r2SCAN, harmonic run on Cu3Sn (P63/mmc) finished: band-edge frequency ratio f_upper/f_lower of the first phononic bandgap calculated with r2SCAN (1 if no gap exists) = 1, zero-point energy (r2SCAN) = 24.7 meV per atom, r2SCAN vibrational entropy at 298 K = 153.6 J/(mol K)
PBEsol+DMFT run on CrRh4 (I4/m), uniaxial strain ε = -1% along [100] finished: γel = 32.400 mJ/(mol K²)
PBEsol+DMFT run on NiHfAs2 (Pnma) finished: γel = 4.920 mJ/(mol K²)
PBEsol+DMFT run on rhombohedral LaCuO3, uniaxial strain ε = -1% along [11-20] finished: γel = 3.650 mJ/(mol K²)